{"compound": "RuAg2Br4F2", "space_group": "C2/m, No. 12", "method": "r²SCAN+rVV10", "unit cell volume (Z = 2) [Å³]": 389.5}
{"compound": "KCN", "space_group": "R3m", "method": "TM", "unit cell volume (hexagonal axes, 9 atoms) [Å³]": 165.6}
{"compound": "Be2Hf", "space_group": "P6/mmm, No. 191", "method": "DFT (r2SCAN)", "unit cell volume (3 atoms) [Å³]": 39.18, "volume per atom [Å³]": 13.06}
{"compound": "B3PAsSb", "space_group": "Imm2, No. 44", "method": "WC", "unit cell volume (Z = 2) [Å³]": 170.1}